Simulation summary

| Crystal | Space group | Method | Calculated energy gap [eV] |
|---|---|---|---|
| C$_5$H$_4$Cl$_2$N$_2$O | Pna2$_1$ | HSE06 | 5.0 |